Simulation summary

crystal  space group  theory  remark  result
Ta2Ti3CN4  P3m1  AM05  -  cell volume 101.8 Å³; number of atoms in the cell 10
Li2Ni3Si  R-3m  HSE06  -  cell volume (hexagonal axes, 18 atoms) 219.0 Å³
CsBaPtAu  P2₁/m  PBE  -  cell volume 287.0 Å³; number of atoms in the cell 8
CaCuP  P6₃/mmc  r2SCAN  -  cell volume (6 atoms) 109.8 Å³; volume per atom 18.30 Å³
double perovskite Ba₂MgMoO₆  -  r2SCAN  -  cell volume 531.2 Å³; number of formula units Z 4
YbNiSi₂  Cmcm  r2SCAN  -  cell volume 255.8 Å³; number of formula units Z 4
TaInS2  P-6m2  SevenNet-0 (machine-learned potential)  -  cell volume 86.38 Å³; number of formula units Z 1
tetragonal BaTiO₃  -  PBEsol  -  cell volume 63.73 Å³; number of formula units Z 1; volume per atom 12.75 Å³
ZnSiO₃  Ibam  SevenNet-0 (machine-learned potential)  -  cell volume (Z = 8) 577.7 Å³; volume per atom 14.44 Å³
VPt₃  Pmmn  r²SCAN+rVV10  -  cell volume 116.5 Å³; number of atoms in the cell 8
hexagonal ReB₂  P6₃/mmc  PBEsol, at 300 K with vibrations, on the crystal relaxed again in that  -  cell volume (6 atoms) 54.36 Å³
Lu₅Sn₃  P6₃/mcm  AM05  -  cell volume 408.0 Å³; number of formula units Z 2
Fe₂PtNi₉  P4/mmm  EAM (force field)  -  cell volume (Z = 1) 133.9 Å³; volume per atom 11.16 Å³
CsScTeSe  P-3m1  r²SCANh  -  cell volume (Z = 2) 259.5 Å³; volume per atom 32.44 Å³
B19 WIr  -  PBE  -  cell volume (4 atoms) 60.19 Å³
TaTi₃Si₄  Pm  PET-OMAD-S (machine-learned potential)  -  cell volume (8 atoms) 116.7 Å³; volume per atom 14.59 Å³
SrAg₂Ge₂  I4/mmm  r2SCAN  -  cell volume (Z = 2) 214.8 Å³
Ni₇RhAs₇Se₈S  P1  r2SCAN  -  cell volume (Z = 1) 406.1 Å³; volume per atom 16.92 Å³
ScTaN₂  P6₃/mmc  PBE  -  cell volume 86.80 Å³; number of formula units Z 2
PtAu₅  Cmmm  r2SCAN  -  cell volume 205.3 Å³; number of formula units Z 2
NaCu₂VO₄  I-42m  r²SCAN+U  -  cell volume (16 atoms) 197.3 Å³
YGa2  P6/mmm  PBEsol  -  cell volume (Z = 1) 60.68 Å³; volume per atom 20.23 Å³
Cs₃La₄AgTe₈  R3m  r2SCAN  -  cell volume (hexagonal axes, Z = 3) 2111 Å³
HfZr3VN5  I4mm  r2SCAN  not the ground state  cell volume 231.6 Å³; number of atoms in the cell 20
TiNbN₂  P4/mmm  rVV10  -  cell volume 41.95 Å³; number of formula units Z 1
YCuOSe  R3m  PBEsol  -  cell volume (hexagonal axes) 208.7 Å³; number of formula units Z 3
YO(IO₃)  Pca2₁  r2SCAN  -  cell volume (24 atoms) 338.9 Å³; volume per atom 14.12 Å³
BaSr2PbTe4  Pmmm  r²SCAN+rVV10  -  cell volume (8 atoms) 303.7 Å³
BaAuC₈  C2/m  r²SCAN+rVV10  -  cell volume 255.0 Å³; number of atoms in the cell 20; volume per atom 12.75 Å³
InGa2As3  Imm2  PET-OMat-S (machine-learned potential)  -  cell volume (12 atoms) 307.9 Å³
TiNb₂Mo  F-43m  HSE06  -  cell volume (16 atoms) 267.9 Å³
CdCr2SnO6  R3  HSE06  -  cell volume (hexagonal axes, 30 atoms) 329.4 Å³; volume per atom 10.98 Å³